First-principles data

At the r²SCAN level, Ba2InPt4Sb3 (P-4m2) shows a field gradient Vzz (Ba) of -1.71 ×10²¹ V/m², a field gradient's asymmetry (Ba) of 0.94, a quadrupole coupling size (Ba) of 9.76 MHz, a highest NQR line (Ba) of 5.55 MHz, a field gradient Vzz (In) of -4.02 ×10²¹ V/m² and a field gradient's asymmetry (In) of 0.00.

According to r²SCAN, As5SSc6 (C2/m) has a bulk modulus of 94 GPa.

According to r2SCAN+rVV10, AgBr2 (C2/m) has a net magnetic moment of 0.00 μB/atom.

At the HSE level, Eu2Ge2Se5 (P2_1/c) shows a calculated band gap of 1.42 eV.